Sc2PuBr6 (C2/m) by r2SCAN+rVV10 => E_above_hull 20 meV/atom, cohesive energy 4.11 eV/atom, theoretical density 5.35 g/cc, formation enthalpy with spin-orbit coupling -1.757 eV/atom
ScYBr6 (C2) by r2SCAN+rVV10 => E_above_hull 4 meV/atom, cohesive energy 4.22 eV/atom, theoretical density 3.95 g/cc
TiSrCsF6 (Imma) by r2SCAN+U => E_above_hull 41 meV/atom, theoretical density 3.92 g/cc
Be4B6O12S (I-43m) by r²SCAN => E_above_hull 0.0 meV/atom, cohesive energy 6.51 eV/atom, theoretical density 2.94 g/cc